First-principles data

With HSE06, we obtain for the (100) facet of C5A3 (pentacalcium trialuminate) (terminated by 2 O, with CaAl beneath, from the bulk band edges) a surface electron affinity of 0.2 eV.

Calculations on the (11-20) surface of Li2Ba2PSb (space group P-6m2) (4.7 Å film) with PBEsol yield a surface electron affinity of 2.0 eV.